At the PBEsol level, rocksalt magnesium selenide shows a mean κ_lat (T = 300 K) of 11.95 W/(m K) and an isotopically pure lattice thermal conductivity κ_pure at room temperature, averaged over x, y and z of 12.31 W/(m K).